DFT results

| Formula | Symmetry | Case | Theory | Cell volume per atom [Å^3/atom] |
|---|---|---|---|---|
| Ga2NSb | No. 156 | at 5 GPa | r2SCAN meta-GGA | 17.6 |